formula  space group  system  theory  result  measured
TiNb14In  P4/mmm  -  r2SCAN  V/N 18 Å³ per atom  -
Ni5Si2  Cccm  -  r2SCAN  Ni 3d PDOS at EF (states/eV/Ni atom) 0.53; Si 3p PDOS at EF (states/eV/Si atom) 0.23  -
Y4C5  Pbam  (1 0 0) facet, top layer Y, then C  r2SCAN  vertical relaxation of surface yttrium (negative towards the centre of the slab) -0.03 Å  -
HgMg3Te4  P-43m  free holes  HSE06 + spin-orbit coupling  thermopower at 900 K for a doping level of 1e+18 cm⁻³ 672 μV K⁻¹; thermopower at 900 K for a doping level of 1e+19 cm⁻³ 474 μV K⁻¹; thermopower at 900 K for a doping level of 1e+20 cm⁻³ 281 μV K⁻¹; thermopower at 900 K for a doping level of 1e+21 cm⁻³ 118 μV K⁻¹  -
CaCuCmO3Cl  P4/nmm  -  r2SCAN  hole effective mass in the ab plane 5.5 m_e  -
YMg4Ag  Pmma  -  r2SCAN  spectral extent of optical hyperbolicity 0.00 eV; avg. Im ε_inter for λ from 800 to 2500 nm 46  -
AlIr5Y2B2  P4/mbm  -  r2SCAN  number of electrons in occupied 4d states per Y atom 2.2; occupied Y 4d band center relative to the Fermi level -3.64 eV; number of electrons in occupied 5d states per Ir atom 7.9; occupied Ir 5d band center relative to the Fermi level -3.48 eV; number of electrons in occupied 3p states per Al atom 2.3; occupied Al 3p band center relative to the Fermi level -3.95 eV  -
ZnO(11-20) on top of LaNbO4(010)  -  -  r2SCAN+rVV10  interface separation energy 1.52 J/m2; minimum atom–atom distance between film and substrate 2.00 Å; interface dipole (ID) 0.680 eV  -
RbVI3  P63/mmc  on the lattice of CsVI3  B3LYP  largest local spin magnetic moment μ_spin 2.834 Bohr magnetons  unstrained RbVI3 (P63/mmc): ordered moment = 1.4 μB (for V, extrapolated to 0 K)
Sn3Sb  P4/mmm  119Sn Mössbauer spectrum  r2SCAN+rVV10  average isomer shift relative to CaSnO3 or SnO2 2.45 mm/s  -
Mn3Cu2CsTe6  C2/m  -  r2SCAN+rVV10  Fermi-level density of states g(EF) in the presence of SOC 0.40 per eV per atom  -
Zn3Zr2Mg  P4/mmm  -  r2SCAN  magnetic moment at the Zr site 0.26 Bohr magnetons  -